- intermetallic NaTiHg (space group P4/nmm, No. 129): r2SCAN meta-GGA cell volume V 143.0 Å³, number of atoms in the cell 6